Computed values

Formula, Symmetry, Theory, "Best power factor with electrons, as a mean over directions, by a model fitted to full matrix elements [μW/(cm K²)]"
lithium scandate (LiScO₂), I4₁/amd, "a model fitted to full electron-phonon transport (PBEsol, on bands fitted to HSE06's)", 5.3